CdSb2 (space group I4_122, tetragonal), temperature: 300, bands: hse06, carriers: holes, doping: 19
functional: AMSET without the carriers' screening of phonons (r²SCAN's bands fitted to HSE06's, with spin-orbit coupling)
thermoelectric power from AMSET for 10¹⁹ holes/cm³ at 300 K: 234 μV K⁻¹
(S²σ)_max for hole doping (AMSET, T = 300 K): 44.8 μW/(cm K²)
AMSET best-axis power factor S²σ at optimal hole doping at 300 K: 53.7 μW/(cm K²)
AMSET peak σS² along the most favorable axis divided by σS² along the least favorable axis at equal p-type doping and 300 K: 1.9
p-type zT_max at 300 K for an assumed κ_lat: 0.52